We ran DFT-r2SCAN on VNi3Ir (Cm) and found that its V-3d N(E_F) per eV per V atom is 1.07, its Ni-3d N(E_F) per eV per Ni atom is 1.04 and its Ir-5d N(E_F) per eV per Ir atom is 0.67.
When p-type carriers in SrIn2N2 (P63/mmc) is calculated with HSE06 + SOC, the thermopower at 600 K for a doping level of 1e+18 cm⁻³ is 567 μV K⁻¹, the thermopower at 600 K for a doping level of 1e+19 cm⁻³ is 370 μV K⁻¹ and the thermopower at 600 K for a doping level of 1e+20 cm⁻³ is 179 μV K⁻¹.
We ran DFT-r2SCAN on a (114) slab of MnPt4Zn3 (I4/mmm) (MnPt4Zn3-terminated, with MnPt4Zn3 beneath) and found that its local moment on the manganese atoms nearest the surface is 4.22 Bohr magnetons.
When BaSrMgAsP (Cmc21) is calculated with r2SCAN+rVV10, the incompressibility is 43 GPa.
We ran DFT-r2SCAN on As on Si's site next to Ga on Si's site in zinc-blende SiGe (F-43m) (an ordered alloy) (remark: As_Si–Ga_Si(0) can rearrange into a lower defect) and found that its pairing energy for As_Si^• + Ga_Si′ -> (As_Si–Ga_Si)^× (energy cost of separating the pair) is 0.29 eV.
When augelite Al2(PO4)(OH)3 is calculated with DFT-r2SCAN, the position of the strongest infrared absorption band is 3702 cm-1, the intensity of the strongest infrared line is 1131 km/mol, the total intensity of the IR-active modes is 10092 km/mol and the ω_LO,max is 3730 cm-1.
When FeIrSb6 (C2/m) is calculated with r2SCAN+rVV10, the net spin moment is 0.00 Bohr magnetons per atom.
When hexagonal YSi2(11-20) deposited on hexagonal YSF(0001) is calculated with r2SCAN+rVV10, the minimum interfacial distance is 2.21 Å and the interfacial dipole is -0.61 eV.